First-principles data

Q: What does DFT (PBEsol) give for TiNiGe (titanium nickel germanide) (space group Pnma)?
A: The conventional cell volume (12 atoms) is 162.1 Å³ and the volume per atom is 13.51 Å³.

Task: estimate the DFT (r2SCAN) result for Al3BAs2P2 (space group Fmm2).
Answer: unit-cell volume (Z = 4) 613.1 Å³ and volume per atom 19.16 Å³

Task: estimate the r2SCAN+U result for lithium metatitanate (space group Cmc21).
Answer: cell volume V 265.0 Å³ and number of atoms in the cell 24

Q: What does r2SCAN0 give for hcp lutetium?
A: The conventional cell volume (2 atoms) is 60.76 Å³.

Task: estimate the DFT (r2SCAN) result for AgSnCl3 (silver tin chloride) (space group R-3).
Answer: cell volume (hexagonal axes) 819.7 Å³, number of formula units Z 6 and volume per atom 27.32 Å³

Task: estimate the DFT (PBEsol) result for K2SbNbO6 (space group P4/mmm).
Answer: unit-cell volume (10 atoms) 126.1 Å³ and volume per atom 12.61 Å³

Task: estimate the r2SCAN+rVV10 result for Ni3InP5 (nickel indium phosphide) (space group P4/mbm).
Answer: volume of the unit cell (Z = 2) 285.8 Å³

Task: estimate the DFT-LDA result for Y2ScInO (yttrium scandium indium oxide) (space group P4/mmm).
Answer: unit cell volume (Z = 1) 95.74 Å³ and volume per atom 19.15 Å³

Task: estimate the MACE-MPA-0 (machine-learned potential) result for intermetallic TaMoCo5Ni (space group P4/mmm).
Answer: volume of the conventional unit cell 95.53 Å³ and number of atoms in the cell 8

Q: What does CHGNet 0.3.0 (machine-learned potential) give for intermetallic Nb2Cu (space group I4/mcm)?
A: The unit cell volume (Z = 4) is 195.0 Å³.

Q: What does DFT (PBEsol) give for Fr5CuO2Se (space group P4/mmm)?
A: The cell volume (9 atoms) is 333.2 Å³.

Q: What does optB88-vdW give for L12 TiZn3 (space group Pm-3m)?
A: The unit cell volume is 60.82 Å³ and the number of formula units Z is 1.